First-principles data

GeMnP₂ chalcopyrite, on the r2SCAN structure
functional: LAK
calculated band gap: 1.39 eV

Br₄CoNaRb in P2₁/m
functional: r2SCAN+U+rVV10
quadrupole coupling size (Na): 1.32 MHz
highest NQR line (Na): 0.675 MHz
field gradient Vzz (Co): 1.16 ×10²¹ V/m²
field gradient's asymmetry (Co): 0.79
quadrupole coupling size (Co): 11.8 MHz
highest NQR line (Co): 2.37 MHz